Computed values

BaCaGa4O8 (Imm2)
functional: HSEsol
magnetic moment: 0.00 μB per formula unit

Na3Mg2PBr4 (R-3m)
functional: r2SCAN+rVV10
magnetic moment: 0.00 μB per formula unit

Al6GaNb (P4/mmm)
functional: r2SCAN
magnetic moment: 0.00 μB per formula unit

Zr2RePd (Fm-3m)
functional: r2SCAN+rVV10
magnetic moment: 0.00 μB per formula unit

CoGaPtU2 (Pmc21)
functional: LDA
magnetic moment: 0.00 μB per formula unit

CCr4NSn2 (P-3m1)
functional: PBE
remark: another spin order may be lower
magnetic moment: 3.54 μB per formula unit

CrMoN4Y (Cm)
functional: r2SCAN
remark: the magnetic order is undecided
magnetic moment: 2.96 μB per formula unit

TlSn2Se3 (P-3m1)
functional: r2SCAN+rVV10
magnetic moment: 0.00 μB per formula unit

Al7GaN8 (Cm)
functional: HSE06
magnetic moment: 0.00 μB per formula unit

As2Mg6Mn (P3)
functional: HSE06
remark: another spin order may be lower
magnetic moment: 4.36 μB per formula unit

CoCrCu2O4 (C2/m)
functional: PBEsol
magnetic moment: 0.00 μB per formula unit

double perovskite Ca2InO6Ta
functional: PBE
magnetic moment: 0.00 μB per formula unit

Ga7C (P63/mmc)
functional: r2SCAN
magnetic moment: 0.00 μB per formula unit

Ge2IrMn2RhTi2 (P-4m2)
functional: r2SCAN
magnetic moment: 0.00 μB per formula unit

Fe5ScTa4 (P4/mmm)
functional: HSE06
remark: other calculations of this phase find no net moment
magnetic moment: 3.21 μB per formula unit

Na3MoN3 (Cmc21)
functional: r2SCAN
magnetic moment: 0.00 μB per formula unit

AsCl4Cs10NbS8 (Imm2)
functional: HSEsol
magnetic moment: 0.00 μB per formula unit

CoNi4Fe3 (I4/mmm)
functional: v2-sregTM
remark: doubtful
magnetic moment: 12.16 μB per formula unit

Fe2Ga3 (P-3m1)
functional: r2SCAN
remark: the magnetic order is undecided
magnetic moment: 0.00 μB per formula unit

Co7Ge6Ti4 (Im-3m)
functional: r2SCAN
magnetic moment: 0.95 μB per formula unit

Cl4FrKMn (P21/m)
functional: r2SCAN+U+rVV10
magnetic moment: 0.00 μB per formula unit

Mn5MoO13 (P-3)
functional: r2SCAN+U+rVV10
remark: the magnetic order is undecided
magnetic moment: 15.00 μB per formula unit

FeLa4S10Sb2 (Pbcm)
functional: PBE0
remark: in its own antiferromagnetic order
magnetic moment: 0.00 μB per formula unit

Co2GaMo (Fm-3m)
functional: r2SCAN
magnetic moment: 2.99 μB per formula unit